DFT results

At the PBEsol level, Mg2TiGeO6 (space group C2/m) shows a unit cell volume of 188.6 Å³, a number of atoms in the cell of 20 and a volume per atom of 9.431 Å³. According to r2SCAN, MoTc (space group Pm-3m, No. 221) has a unit-cell volume (2 atoms) of 29.98 Å³ and a volume per atom of 14.99 Å³. According to r2SCAN, Cs8Au5H (space group I-4, No. 82) has a unit cell volume of 1227 Å³, a number of atoms in the cell of 28 and a volume per atom of 43.81 Å³. At the PET-MAD-S 1.6 (machine-learned potential) level, Bi2P2Se3 (space group R-3m, No. 166) (remark: doubtful: it relaxed to a cell whose proportions differ from the given one's by over 8%) shows a volume of the unit cell (hexagonal axes, 21 atoms) of 536.1 Å³. At the PBEsol level, Nb6InSi (space group Pm-3, No. 200) shows a cell volume V (Z = 1) of 137.5 Å³. At the r2SCAN+rVV10 level, Rb5AuO2S (space group P4/mmm, No. 123) shows a volume of the unit cell of 277.9 Å³ and a number of formula units Z of 1. At the PBE level, Ru2CoNiSi8 (space group R3m, No. 160) shows a unit cell volume (hexagonal axes, Z = 3) of 507.3 Å³. At the PET-OMat-S (machine-learned potential) level, CdMgSSe (space group Pmn2_1, No. 31) shows a unit cell volume (8 atoms) of 211.8 Å³. At the PBEsol level, K3Ag2AuAs2 (space group C2/m, No. 12) shows a unit cell volume of 427.9 Å³ and a number of atoms in the cell of 16. At the HSE06 level, sodium metagermanate (space group Cmc2_1, No. 36) shows a unit cell volume of 334.3 Å³, a number of formula units Z of 4 and a volume per atom of 13.93 Å³. At the HSE06 level, BaCu2SnS3Se (space group P1, No. 1) shows a unit cell volume of 200.8 Å³ and a number of atoms in the cell of 8. According to PET-OMat-S (machine-learned potential), Mg2ScZrAu2In2 (space group P-4m2, No. 115) has a unit-cell volume (Z = 1) of 163.6 Å³. According to vdW-DF3-opt2, NiPdTl12 (space group I4/mmm, No. 139) has a unit cell volume of 758.9 Å³, a number of atoms in the cell of 28 and a volume per atom of 27.11 Å³. According to r2SCAN, Mg3Al (space group I4/mmm) has a cell volume of 164.6 Å³ and a number of formula units Z of 2. According to r2SCAN, LiTlGe7 (space group P-43m, No. 215) has a volume of the unit cell of 207.1 Å³, a number of atoms in the cell of 9 and a volume per atom of 23.01 Å³. At the optB86b-vdW level, Mg2Nb2CSe2Cl2 (space group P-3m1, No. 164) shows a volume of the conventional unit cell of 163.3 Å³ and a number of formula units Z of 1. At the MACE-MPA-0 (machine-learned potential) level, PdCr2RuP4 (space group P-3m1, No. 164) shows a unit cell volume (8 atoms) of 105.4 Å³ and a volume per atom of 13.17 Å³. At the rMS-RPBEl level, Mg4PdIn (space group I422, No. 97) shows a cell volume of 257.1 Å³ and a number of atoms in the cell of 12. At the SevenNet-0+D3(BJ) (machine-learned potential) level, LiAgAu2Br8 (space group P-1, No. 2) shows a cell volume of 314.3 Å³ and a number of formula units Z of 1. At the r2SCAN+D4 level, GaSe3S3Br3 (space group C2/m, No. 12) shows a unit cell volume (40 atoms) of 1299 Å³ and a volume per atom of 32.48 Å³. At the PBE level, Eu3Pt4In2 (space group C2/c, No. 15) shows a unit-cell volume of 831.2 Å³, a number of formula units Z of 4 and a volume per atom of 23.09 Å³. At the PBEsol level, Sc3AlN4 (space group P-43m) shows a unit cell volume (8 atoms) of 106.0 Å³. At the r2SCAN level, Ge3SnS3Te (space group Amm2, No. 38) shows a conventional cell volume of 384.9 Å³, a number of formula units Z of 2 and a volume per atom of 24.05 Å³. According to SevenNet-0+D3(BJ) (machine-learned potential), orthorhombic barium metasilicate has a unit-cell volume of 326.2 Å³ and a number of formula units Z of 4.